Computed values

formula; space group; theory; average volume per atom [A^3/atom]
Mg₃Rh₁₃; No. 38; r2SCAN; 14.2